Calculated properties

At the DFT-HSE06 level, Mg3PoO6 (R-3) shows a calculated smallest valence-to-conduction band separation at the same k-point of 3.30 eV, a calculated electronic band gap Eg with SOC included of 3.20 eV and a calculated Eg^dir (with SOC) of 3.33 eV.

At the DFT-r2SCAN level, Cs1 Ho1 O8 Se2 (P-3) (remark: 4f levels left out) shows a calculated smallest valence-to-conduction band separation at the same k-point of 4.97 eV.

According to DFT-HSE06, Tl2CeTmSe4 (thallium cerium thulium selenide) (P2/m) (remark: 4f levels left out) has a calculated smallest valence-to-conduction band separation at the same k-point of 1.93 eV.

At the DFT-r2SCAN level, La2Cu2O5 (C2/c) shows a calculated smallest valence-to-conduction band separation at the same k-point of 0.78 eV.

According to r2SCAN+rVV10, Po1 Se3 Si2 (Cm) has a calculated smallest valence-to-conduction band separation at the same k-point of 1.36 eV and a calculated electronic band gap Eg with SOC included of 1.23 eV.

According to DFT-HSE06, O7 P1 Sc3 (R3m) has a calculated smallest valence-to-conduction band separation at the same k-point of 6.90 eV and a calculated electronic band gap Eg with SOC included of 6.63 eV.

At the DFT-HSE06 level, Zn2PdO4 (zinc palladium oxide) (P4_122) shows a calculated smallest valence-to-conduction band separation at the same k-point of 3.19 eV and a density of 6.54 g cm⁻³.

According to DFT-HSE06, TlCuFeSe2 (I-4m2) has a calculated smallest valence-to-conduction band separation at the same k-point of 1.83 eV.

At the DFT-HSE06 level, CsK2In3F12 (cesium potassium indium fluoride) (R-3m) shows a calculated smallest valence-to-conduction band separation at the same k-point of 6.77 eV and a calculated electronic band gap Eg with SOC included of 6.64 eV.

According to DFT-HSE06, Rb2CuAuBr6 (rubidium copper gold bromide) (I4/mmm) has a calculated smallest valence-to-conduction band separation at the same k-point of 0.77 eV, a calculated electronic band gap Eg with SOC included of 0.73 eV and a calculated Eg^dir (with SOC) of 0.80 eV.

According to DFT-HSE06, YAl3O6 (yttrium aluminum oxide) (C2/c) has a calculated smallest valence-to-conduction band separation at the same k-point of 6.54 eV and a calculated electronic band gap Eg with SOC included of 6.25 eV.

According to r2SCAN+rVV10, S4 Se2 Ta2 V1 (Cm) has a calculated smallest valence-to-conduction band separation at the same k-point of 0.59 eV.